DFT results

diamond-cubic germanium [Fd-3m, no. 227], (Sb_Ge + Sb_Ge) complex
functional: HSE06 hybrid DFT
remark: shallow levels aren't counted
highest stable charge: 2 e
lowest stable charge: 0 e

hafnium zirconate [Pc, no. 7], (H_i + W_Hf) complex, ordered arrangement of the alloy atoms
functional: HSE06 hybrid DFT
remark: shallow levels aren't counted
highest stable charge: 3 e

baddeleyite-type hafnium(IV) oxide, Y_Hf center
functional: HSE06 hybrid DFT
remark: the host may rearrange around Y_Hf(+1); shallow levels aren't counted
highest stable charge: 1 e

bixbyite diindium trioxide [Ia-3, no. 206], (Mo_In + Mg_In) complex
functional: HSE06 hybrid DFT
remark: shallow levels aren't counted
highest stable charge: 2 e
lowest stable charge: 1 e

α-quartz SiO2 [P3221], interstitial H
functional: HSE06 hybrid DFT
remark: shallow levels aren't counted
highest stable charge: 1 e
lowest stable charge: -1 e

2H-MoS2 [P63/mmc], Cl on S's site next to Se on S's site
functional: HSE06 hybrid DFT
remark: shallow levels aren't counted
highest stable charge: 1 e

cubic zinc monoselenide, (V_Se + Cl_Se) complex
functional: HSE06 hybrid DFT
remark: shallow levels aren't counted
highest stable charge: 3 e

2H-tungsten(IV) sulfide, (C_S + C_S) complex
functional: HSE06 hybrid DFT
remark: shallow levels aren't counted
highest stable charge: 0 e
lowest stable charge: -2 e

wurtzite GaN [P63mc], interstitial F
functional: HSE06 hybrid DFT
remark: F_i can rearrange into a lower defect; shallow levels aren't counted
highest stable charge: 1 e
lowest stable charge: -1 e

wurtzite zinc monoxide, (Na_Zn + N_O) complex
functional: HSE06 hybrid DFT
remark: N_O–Na_Zn(+4) may not be converged; shallow levels aren't counted
highest stable charge: 4 e

magnesium monoxide [Fm-3m, no. 225], (Ti_Mg + Ga_Mg) complex
functional: HSE06 hybrid DFT
remark: shallow levels aren't counted
highest stable charge: 3 e
lowest stable charge: -1 e